DFT results

| crystal | space group | method | formation energy [eV atom⁻¹] |
|---|---|---|---|
| Ti3FeB7 | Cmcm | r²SCAN | -0.8 |